Calculated properties

PET-OMat-S (machine-learned potential) predicts that Al<sub>2</sub>Ga<sub>4</sub>N<sub>4</sub>SbP (Cm) (under biaxial strain of -1.5% in the (100) plane) has a lowest zone-center optical phonon frequency (negative if imaginary) of 108.0 cm-1.
SevenNet-0+D3(BJ) (machine-learned potential) predicts that 3R-MoS2 (R3m) (+1.5% uniaxial strain along [11-20]) has a lowest zone-center optical phonon frequency (negative if imaginary) of 231.1 cm-1.
r2SCAN gives Zn<sub>2</sub>Au<sub>2</sub>Ba<sub>3</sub>As<sub>4</sub> (P-3m1) (remark: doubtful: differences from other cells or methods may come from unequal k-meshes, smearings or other settings) a lowest zone-center optical phonon frequency (negative if imaginary) of 34.43 cm-1.
r2SCAN gives In<sub>2</sub>AuAgZr<sub>8</sub> (C2/m) (under biaxial strain of +1% in the (001) plane) a lowest zone-center optical phonon frequency (negative if imaginary) of 61.85 cm-1.